## CaHfSb₂ (R-3m, No. 166)
r2SCAN+rVV10 results
Ca 3d PDOS at E_F (states/eV/Ca atom): 0.12
Hf 5d PDOS at E_F (states/eV/Hf atom): 0.31
Sb 5s PDOS at E_F (states/eV/Sb atom): 0.002
Sb 5p PDOS at E_F (states/eV/Sb atom): 0.13

## Sr₇GeN₆ (Pbcn, No. 60), interstitial N (Nᵢ), in equilibrium with the host's decomposition products
r2SCAN with HSE06 band edges results
remark: further charges may be stable
defect formation energy at mid-gap: 0.82 eV

## TiNb₂Rh₃ (Cmmm, No. 65)
r2SCAN results
unscreened intraband plasma energy: 4.64 eV
minimum principal-axis bare plasma energy ħω_p,min: 3.19 eV
energy of the lowest plasmon mode: 9.77 eV
α_s (opaque sample): 37 %
visible light transmission (VLT) through a 10 nm film: 15 %
hyperbolic bandwidth: 0.00 eV

## La3Ir3Sb4 (I-43d)
r2SCAN results
formation energy per atom: -0.89 eV per atom

## Y₂Ti₃Si₄ (P2₁/c, No. 14)
r2SCAN results
plasma frequency: 2.17 eV
root mean square (RMS) electron velocity on the Fermi surface: 2.23 ×10⁵ m/s
interconnect figure of merit ρλ: 25.0 ×10⁻¹⁶ Ω m²
ω_p,min: 1.93 eV
maximum plasma frequency: 2.42 eV
product of resistivity and electron mean free path along the most favourable axis: 20.8 ×10⁻¹⁶ Ω m²

## Cu₂In₂Se₃S (11-1) surface (C2, No. 5)
r2SCAN results
E_surf: 0.43 J m-2

## Li₃Pu₂Cl₈ (P-1, No. 2)
r2SCAN results
formation energy per atom: -2.23 eV per atom

## Zr₆SiBi₂ (P-62m, No. 189)
r2SCAN results
average volume per atom: 22.5 Å3/atom